| Formula | Space group | Theory | Result |
|---|---|---|---|
| stannite Cu₂CdSnSe₄ | I4̄2m | optB88-vdW | unit cell volume 404.8 Å³; number of atoms in the cell 16 |
| K2WCl6 | Fm-3m | SevenNet-l3i5 (machine-learned potential) | unit cell volume 1021 Å³; number of formula units Z 4 |
| intermetallic AgCuNiSn | F4̄3m | PBE | unit cell volume (Z = 4) 249.8 Å³ |
| intermetallic TmAu₃ | Pmmn | AM05 | unit cell volume (8 atoms) 148.4 Å³ |
| palladium indium antimonide (Pd₂InSb) | P2₁/c | r2SCAN | unit cell volume 312.5 Å³; number of atoms in the cell 16; volume per atom 19.53 Å³ |
| Heusler LuCu₂In | Fm3̄m | PET-OMat-S (machine-learned potential) | unit cell volume (Z = 4) 279.2 Å³ |
| NdAlSiGe | P3m1 | PBEsol | unit cell volume 165.6 Å³; number of formula units Z 2 |
| MoSiAs | P4/nmm | PBE | unit cell volume 93.49 Å³; number of formula units Z 2; volume per atom 15.58 Å³ |